First-principles data

* rhombohedral Sc₅C [R-3m, No. 166]: r²SCAN+rVV10 unit-cell volume (hexagonal axes) 387.2 Å³, number of atoms in the cell 18
* orthorhombic Cs₂RhH₅ [Fmm2, No. 42]: r2SCAN meta-GGA unit-cell volume (32 atoms) 745.6 Å³
* rhombohedral ZrN (zirconium nitride) [R3m, No. 160]: optB88-vdW unit-cell volume (hexagonal axes, Z = 6) 148.4 Å³
* monoclinic Ca₂LaYMg₄Si₄ [C2/m, No. 12]: MACE-MPA-0 (machine-learned potential) unit-cell volume 545.2 Å³, number of atoms in the cell 24
* orthorhombic La₂Ag₂ZnHgGa₄ [C222, No. 21]: HISS unit-cell volume 421.9 Å³, number of formula units Z 2
* monoclinic V₆PbO₁₅ [Cm, No. 8]: PBE+U unit-cell volume (Z = 2) 570.2 Å³
* hexagonal GeO₂ (germanium dioxide) [P6₃22, No. 182]: r2SCAN meta-GGA unit-cell volume 210.2 Å³, number of formula units Z 4, volume per atom 17.52 Å³
* rhombohedral YScO₃ (yttrium scandate) [R-3, No. 148]: HSE06 hybrid DFT unit-cell volume (hexagonal axes) 389.4 Å³, number of formula units Z 6, volume per atom 12.98 Å³
* scheelite-type lutetium orthovanadate: r2SCAN meta-GGA unit-cell volume (24 atoms) 271.5 Å³
* cubic Ta₂RuRh [Fm-3m, No. 225]: DFT-LDA unit-cell volume (16 atoms) 245.0 Å³, volume per atom 15.31 Å³
* tetragonal hafnium oxide: AM05 unit-cell volume 65.31 Å³, number of formula units Z 2
* rhombohedral AgCrS₂ (silver chromium disulfide) [R3m, No. 160]: GGA-PBE unit-cell volume (hexagonal axes) 221.1 Å³, number of formula units Z 3
* rhombohedral CdAlSbSe [R3m, No. 160]: DFT-LDA unit-cell volume (hexagonal axes) 330.5 Å³, number of formula units Z 3, volume per atom 27.54 Å³
* TaNbSb2O10 [Pm]: GGA-PBEsol unit-cell volume 192.6 Å³, number of atoms in the cell 14
* tetragonal SrPbZr₂O₆ [P4/mmm, No. 123]: GGA-PBEsol unit-cell volume 141.4 Å³, number of formula units Z 1
* cubic CaPd₃ [Pm-3m, No. 221]: BEEF-vdW unit-cell volume (4 atoms) 72.56 Å³, volume per atom 18.14 Å³
* rhombohedral Ac₂Te₂Se [R-3m, No. 166]: r²SCAN+rVV10 unit-cell volume (hexagonal axes, Z = 3) 610.8 Å³, volume per atom 40.72 Å³
* trigonal HgCd₂STe₂ [P3m1, No. 156]: r2SCAN meta-GGA unit-cell volume 190.8 Å³, number of atoms in the cell 6
* Sc2Pt9Au [P4/mmm]: r2SCAN meta-GGA unit-cell volume 189.2 Å³, number of atoms in the cell 12
* trigonal MnPt₃Ga₂ [P-3m1, No. 164]: OFR2 (remark: not the ground state) unit-cell volume 88.11 Å³, number of atoms in the cell 6
* monoclinic GdInBr₆ [C2, No. 5]: r²SCAN+rVV10 unit-cell volume (Z = 2) 526.9 Å³
* L12 ScAl3 [Pm-3m]: GGA-PBE unit-cell volume (Z = 1) 69.15 Å³
* rhombohedral CoCu₂In₄ [R-3m, No. 166]: SevenNet-0 (machine-learned potential) unit-cell volume (hexagonal axes) 391.8 Å³, number of atoms in the cell 21
* trigonal In₄P₂AsSb [P3m1, No. 156]: optPBE-vdW unit-cell volume 240.1 Å³, number of formula units Z 1